Q: What does GGA-PBEsol give for InAl2N3 (P3m1, #156) (-3% biaxial strain parallel to (0001))?
A: The c33 is 440.0 GPa, the c44 is 60.97 GPa, the E_strain is 27.51 meV/atom, the mean in-plane normal stress in the tension-positive convention is -12.50 GPa, the Poisson's ratio (Hill) is 0.319 and the speed of sound (longitudinal, polycrystalline) is 7.934 km/s.

Task: estimate the r²SCAN result for KPt3CuAg (P6/mmm).
Answer: net magnetization 0.0 μ_B/atom

Task: estimate the PET-MAD-S 1.6 (machine-learned potential) result for Ag2S (Pn-3m, #224).
Answer: c11 44.08 GPa, c12 48.02 GPa and c44 -2.64 GPa

Q: What does r²SCAN give for Sc2Zr13Al5 (I4/mmm, #139)?
A: The crystal density is 5.57 g/cc, the energy above the convex hull of competing phases is 17 meV/atom, the E_coh per atom is 5.29 eV/atom and the density of states at the Fermi energy is 0.80 per eV per atom.

Q: What does PET-OMat-S (machine-learned potential) give for Co4C (Pm-3m, #221)?
A: The Hill shear modulus is 85.28 GPa, the isotropic Young's modulus in the Voigt–Reuss–Hill (VRH) scheme is 226.1 GPa, the c11 is 393.1 GPa, the c12 is 127.7 GPa and the c44 is 62.94 GPa.

Task: estimate the GGA-PBEsol result for HfSiC2 (R3m) (-1% uniaxial strain along [0001]).
Answer: E_strain 1.386 meV/atom and tension-positive uniaxial stress -3.221 GPa

Q: What does r2SCAN+rVV10 give for Cs2CaBr4 (I4/mmm, #139)?
A: The average volume per atom is 40 Å3/atom.

Q: What does PBEsol+DMFT at 600 K give for Mn2SiO4 (Imma, #74) (double counting: following, kelvin: 600)?
A: The minimum of the magnetic-ion character at the VBM and at the CBM (DMFT, 0 if gapless or if the gap is set by a wide band) is 0.0 %.

Q: What does r²SCAN give for LiY2CBi (P4/mmm, #123)?
A: The crystal density is 6.33 g/cc and the density of states at the Fermi energy is 0.17 per eV per atom.

Q: What does r²SCAN give for YPt4Ga (P6/mmm, #191)?
A: The net magnetization is 0.0 μ_B/atom.

Task: estimate the r2SCAN+rVV10 result for Ti2CO2 MXene.
Answer: formation energy from the elements -2.3 eV/atom

Task: estimate the r2SCAN+U result for Cs3RbNi2O6 (Pm).
Answer: formation energy from the elements -1.1 eV/atom